* Zr₂VAl₃ in R3̄m: PBEsol magnetic moment 0.19 μB per formula unit
* Tl-2212 (Tl₂Ba₂CaCu₂O₈): HSE06+D3 (remark: in its own antiferromagnetic order) total magnetic moment 0.00 μB per formula unit
* CuCrS2 in P63/mmc: PBEsol (remark: another spin order may be lower) total magnetic moment per formula unit 3.0 μB
* As₂Se₃ in P2₁/c: HSE06+D3 net magnetic moment per formula unit 0.00 μB
* CaMgCdP₂ in P3m1: r2SCAN total spin moment 0.00 μB per formula unit
* LaRu₃C in Pm3̄m: r2SCAN net magnetic moment 0.00 μB/formula unit
* IrSbP in Pbca: r²SCAN+rVV10 total magnetic moment 0.00 μB/formula unit
* TiTaO₄ in I4₁md: PBEsol (remark: other calculations of this phase find no net moment) magnetic moment 0.95 μB per formula unit